DFT results

According to r2SCAN+SOC, monoclinic In2CrF5 (C2/m, #12) has a magnetocrystalline anisotropy coefficient of 0.011 MJ/m³ and a MAE of 0.0090 meV per magnetic atom. At the r²SCAN level, tetragonal MnZn2Ge (P4/mmm, #123) shows a total magnetic moment per atom of 0.00 Bohr magnetons per atom. According to r²SCAN, V3Cr2Ga (P4/mmm) (remark: The state that began with all its spins parallel has lost its moments, and lies 26 meV per spin above this order in r2SCAN, which is far less than parallel spins do in the model. So its spins don't follow the model, and none of these values can be relied on) has a Néel temperature TN of 1390 K, a mean-field transition temperature TMF of 2050 K, a Curie–Weiss temperature of -4260 K, a magnon energy bandwidth of 753 meV, a spin-wave velocity along the fastest direction of 180 km/s and a slowest magnon speed of 140 km/s. According to r²SCAN, tetragonal LaFe2Al9 (I41/amd, #141) has an electric field gradient Vzz at La of -6.92 ×10²¹ V/m², a ηQ(La) of 0.00, an absolute value of eQV_zz/h at the lanthanum nucleus of 34.5 MHz, a highest nuclear quadrupole resonance frequency of lanthanum of 7.39 MHz, an electric field gradient Vzz at Fe of 3.78 ×10²¹ V/m² and a ηQ(Fe) of 0.44. According to HSE06+SOC, n-type carriers in orthorhombic MgHg2Te3 (Cmc21, #36) has a Seebeck coefficient S at T = 300 K and doping concentration 1e+18 cm⁻³ of -184 uV/K and a Seebeck coefficient S at T = 300 K and doping concentration 1e+19 cm⁻³ of -59 uV/K. At the r²SCAN level, tetragonal VNi6Ge (P4/mmm, #123) shows a Js of 0.028 T and a spin polarisation at the Fermi level of 26 %. According to r2SCAN+rVV10, monoclinic Y4CuTeSe2 (P2/m, #10) has a Te 5p electron count per atom (filled states) of 4.5, an occupied Te 5p band center relative to the Fermi level of -4.28 eV, a Se 4p electron count per atom (filled states) of 4.6 and an occupied Se 4p band center relative to the Fermi level of -4.69 eV. According to PBEsol, orthorhombic TaIr2B4 (Immm, #71) has an atomic volume of 9.6 Å³ per atom. At the r2SCAN+rVV10 level, triclinic Rb2MoS3 (P-1, #2) shows an electron effective mass for density of states calculations of 6.1 m₀, an effective density of states in the conduction band at 300 K of 3.8e+20 cm^-3, a CB1–CB2 separation within the CBM spin channel of 0.05 eV, a hole mass of 4.7 m₀, a hole DOS mass mdh of 5.6 m₀ and an effective density of states in the valence band at 300 K of 3.3e+20 cm^-3. According to r²SCAN, rhombohedral Ta7V6 (R-3m, #166) has a plasma frequency of 2.49 eV, a √⟨v_F²⟩ of 1.84 ×10⁵ m/s, a ρ·λ of 16.6 ×10⁻¹⁶ Ω m², a minimum unscreened plasma frequency of 2.07 eV, a largest principal plasma frequency of 2.68 eV and a resistivity × MFP along the best axis of 14.8 ×10⁻¹⁶ Ω m². According to r2SCAN+rVV10, ZrS3(001) (P21/m)/Bi2Se3(0001) (R-3m) has a W_sep of 0.288 J m⁻², a minimum interfacial distance of 3.59 Å and an interface dipole Δ of -0.0768 eV. At the r²SCAN level, the (001) facet of orthorhombic BaGd2O4 (Pnma, #62) (terminated by O over O and Ba) shows a sphere-integrated magnetisation of the outermost gadolinium atoms of 6.81 μ_B. According to r2SCAN with HSE06's shift, amorphous Al–Sr–Si–O (16.6 at.% Al, 12.9 at.% Sr, 10.9 at.% Si and 59.6 at.% O) (remark: a learned potential made the glass) has a theoretical band gap energy by the Tauc method of 5.83 eV and a refractive index at a wavelength of 633 nm of 1.627. At the r2SCAN+rVV10 level, monoclinic Na5InBr6 (C2/m, #12) shows an E_hull of 31 meV atom⁻¹, a cohesive energy of 3.03 eV/atom and a theoretical density of 3.57 g/cc. At the r2SCAN+SOC level, CoPt5 (C2/m) shows a μ₀M_spin of 0.51 T. According to r²SCAN, monoclinic IrPtB (P21/m, #11) has a Fermi-level density of states g(EF) in the presence of SOC of 0.35 per eV per atom and a cohesion energy calculated with SO coupling of 6.11 eV/atom. At the r²SCAN level, Fe2Rh (P-3m1) shows a theoretical band gap Eg of 0.00 eV. According to r²SCAN, a neutral S vacancy (V_S) (next to 4 Cd) in orthorhombic Cd3ZnS2Te2 (Pmm2, #25) (32-atom cell) has an avg. 1NN radial relaxation around the defect (+ outward, − inward) of -0.161 Å and a largest displacement of a host atom of 0.999 Å. According to r2SCAN+rVV10 with HSE06 band edges, Ge on Mg's site in Cu2MgGeTe4 (I-42m) (remark: further charges may be stable) has a luminescence band width at 300 K for capture of an electron by the defect with charge +1 of 0.22 eV. At the r²SCAN level, Ru3Ir (Pmmn) shows a Ru 4d partial density of states at the Fermi level per eV per Ru atom of 0.77 and an Ir 5d partial density of states at the Fermi level per eV per Ir atom of 0.55. According to r²SCAN, hexagonal La5Sb3Br (P63/mcm, #193) has a λ of 0.35, a Σλ_ν/λ for the three lowest phonon branches (ν = 1–3) of 5 %, a superconducting critical temperature Tc of 0.00 K, a superconducting critical temperature Tc (anisotropic calculation) of 0.00 K, a renormalized Sommerfeld coefficient γ0(1 + λep) of 17 mJ/(K² mol of formula units) and a DOS at EF summed over both spin channels of 0.61 per eV per atom. At the HSE12 level, cubic MnCo2Al (Fm-3m, #225) (remark: doubtful) shows a longitudinal sound velocity vl (polycrystalline) of 5.728 km/s, a transverse acoustic velocity vT in polycrystalline form of 3.440 km/s and a Debye characteristic temperature from elastic data of 472.6 K. At the r²SCAN level, tetragonal LaBi (P4/mmm, #123) (at 4.5 GPa) shows an atomic volume of 30.2 Å³ per atom. According to r²SCAN, orthorhombic SrO3 (Aea2, #41) has a mean Sr on-site force constant of 124 N/m and a mean O on-site force constant of 213 N/m.